With PBEsol, we obtain for Rb2Cu2Mn2Te3S (space group C2) (remark: not the ground state) a magnetic moment of 1.00 μB/atom. With r2SCAN+U, we obtain for Ag1 Mn1 O4 Pd1 (space group Imma) an elastic constant C11 of 192 GPa, an elastic constant C12 of 101 GPa, an elastic constant C13 of 120 GPa, an elastic constant C22 of 234 GPa, an elastic constant C23 of 140 GPa and an elastic constant C33 of 200 GPa. Calculations on zinc-blende Ge₀.₅Si₀.₅ (space group F4̄3m) with r2SCAN yield a formation energy of 0.01 eV per atom. With r2SCAN+U, we obtain for the (010) surface plane of Co1 F4 Li1 (space group P2₁/c) (F termination above F and LiCo, from the bulk band edges) a surface ionization energy of 9.86 eV.